crystal	symmetry	theory	result
TaBiO$_5$ (tantalum bismuth oxide)	C2/c, #15	vdW-DF	unit cell volume 508.1 Å³; number of atoms in the cell 28
SrCaCu2Si2	P-3m1	r2SCAN	unit cell volume 128.0 Å³; number of formula units Z 1; volume per atom 21.34 Å³
TlSe-type thallium indium telluride	-	CHGNet 0.3.0 (machine-learned potential)	unit cell volume (16 atoms) 576.1 Å³
intermetallic Rh$_3$HgPb$_2$	P6/mmm, #191	r2SCAN	unit cell volume 123.5 Å³; number of formula units Z 1
ZrVC$_2$ (zirconium vanadium carbide)	R$\bar{3}$m, #166	MACE-MPA-0 (machine-learned potential)	unit cell volume (hexagonal axes, Z = 3) 131.5 Å³
LaInSiSn	Pmmm, #47	r²SCAN+SOC	unit cell volume (4 atoms) 99.78 Å³
triplatinum tetroxide	Pm$\bar{3}$n, #223	PBEsol	unit cell volume (Z = 2) 173.2 Å³
gold	Fm$\bar{3}$m, #225	PET-OMAD-S (machine-learned potential)	unit cell volume 67.75 Å³; number of atoms in the cell 4; volume per atom 16.94 Å³
krypton	Im$\bar{3}$m, #229	SevenNet-0+D3(BJ) (machine-learned potential)	unit cell volume (2 atoms) 101.1 Å³; volume per atom 50.57 Å³
LiAg3Cl4	Pm-3m	PBE	unit cell volume (Z = 1) 171.0 Å³; volume per atom 21.38 Å³
Cd3SSe2	Immm	PBE	unit cell volume (Z = 2) 271.8 Å³; volume per atom 22.65 Å³
intermetallic Ta$_5$Ti	P$\bar{6}$m2, #187	PBEsol	unit cell volume (6 atoms) 106.2 Å³; volume per atom 17.70 Å³
Ba$_2$BiScO$_6$ (barium bismuth scandium oxide)	Fm$\bar{3}$m, #225	r2SCAN	unit cell volume (40 atoms) 589.2 Å³
SnGeZrF8	Cm	rev-vdW-DF2	unit cell volume (22 atoms) 365.3 Å³
AlTeAt	P$\bar{1}$, #2	rVV10	unit cell volume 225.4 Å³; number of formula units Z 2; volume per atom 37.56 Å³
NaHg$_2$GaS$_4$ (sodium mercury gallium sulfide)	I$\bar{4}$2m, #121	LDA	unit cell volume (Z = 2) 375.0 Å³